Computed values

| Crystal | Symmetry | Method | Result |
|---|---|---|---|
| YPt2Ag | P4/mmm | r²SCAN | C11 204 GPa; C12 113 GPa; C13 118 GPa; C33 236 GPa; C44 64.0 GPa; C66 68.4 GPa |
| CaRhAl4 | Pmma | r²SCAN | C11 140 GPa; C12 70.3 GPa; C13 44.5 GPa; C22 150 GPa; C23 51.4 GPa; C33 136 GPa |
| ordered CoSe0.5S0.5 | P2 | r2SCAN+rVV10 | C44 16.3 GPa; C55 47.3 GPa; C66 16.7 GPa; C15 11.2 GPa; C25 3.7 GPa; C35 19.6 GPa |
| Sr5AgO6 | C2/m | r²SCAN | C11 141 GPa; C12 58.6 GPa; C13 55.4 GPa; C22 163 GPa; C23 65.0 GPa; C33 157 GPa |